DFT results

1. C11H20Cl3GaN2 in P-1, No. 2: r2SCAN + SOC valence spin splitting 0.00 meV, valence spin splitting coefficient α 0.00 eV Å, conduction spin splitting 0.00 meV, conduction spin splitting coefficient α 0.00 eV Å